Computed values

With r²SCAN, we obtain for hexagonal IrRh2Sn3Zr3 (P-62m) a magnetic moment per formula unit of 0.00 μB.
With PBE, we obtain for tetragonal B4Co2Fe2Sc (P42mc) a magnetic moment per formula unit of 0.73 μB.
With r²SCAN, we obtain for Ba3CdAl2Si3 (P-62m) a magnetic moment per formula unit of 0.58 μB.
With PBEsol, we obtain for triclinic copper nitrate (P-1) a magnetic moment per formula unit of 0.00 μB.
Calculations on hexagonal Co3GeSi2 (P6/mmm) with r²SCAN yield a magnetic moment per formula unit of 0.00 μB.
With r2SCAN-L, we obtain for tetragonal Ba2Mn2O5 (P4/mmm) (remark: not the ground state) a magnetic moment per formula unit of 7.86 μB.
Calculations on monoclinic Bi2MgMnO6 (P21/c) with r2SCAN+U yield a magnetic moment per formula unit of 0.00 μB.
With r2SCAN+rVV10, we obtain for K2Ni5P5 (I4/m) a magnetic moment per formula unit of 0.00 μB.
Calculations on TaMnGe4 (C2/m) with PBEsol (remark: another spin order may be lower) yield a magnetic moment per formula unit of 1.10 μB.
With r2SCAN+U+rVV10, we obtain for orthorhombic BrCl3CuTl2 (Cmmm) a magnetic moment per formula unit of 0.00 μB.
With r²SCAN, we obtain for Y3Ta3NiOsIr4Sb6 (Pmm2) a magnetic moment per formula unit of 0.00 μB.
With r2SCAN+rVV10, we obtain for orthorhombic CdFe2Se4 (P222) a magnetic moment per formula unit of 0.00 μB.
With r²SCAN, we obtain for SrCoSb2S5 (P212121) a magnetic moment per formula unit of 0.00 μB.
Calculations on tetragonal O7Sr3Zr2 (I4/mmm) with r²SCAN yield a magnetic moment per formula unit of 0.00 μB.
With LDA, we obtain for tetragonal lead iron tantalate (P4/mmm) (remark: not the ground state) a magnetic moment per formula unit of 2.76 μB.
Calculations on orthorhombic ReSe8TaW2 (Pmm2) with rVV10 yield a magnetic moment per formula unit of 0.17 μB.
Calculations on monoclinic CN2Ti6 (C2/m) with r²SCAN yield a magnetic moment per formula unit of 0.00 μB.
Calculations on Ni3MoO6 (R3) with r2SCAN+U yield a magnetic moment per formula unit of 0.00 μB.
With r2SCAN+rVV10, we obtain for monoclinic calcium metavanadate (C2/c) a magnetic moment per formula unit of 0.00 μB.
Calculations on tetragonal BiGdHfO2 (I4mm) with r²SCAN yield a magnetic moment per formula unit of 0.00 μB.
With r²SCAN, we obtain for rhombohedral HgNi3S2Sn (R-3m) a magnetic moment per formula unit of 0.00 μB.
Calculations on Li3Ca3Nd3Mg16Zn4 (R3m) with r²SCAN (remark: 4f moments left out) yield a magnetic moment per formula unit of 0.39 μB.
Calculations on hexagonal BaO6SrV2 (P63/mmc) with r²SCAN yield a magnetic moment per formula unit of 2.0 μB.
With PBEsol+SOC, we obtain for tetragonal Cu2PdTi (P4/mmm) (remark: another spin order may be lower) a magnetic moment per formula unit of 1.15 μB.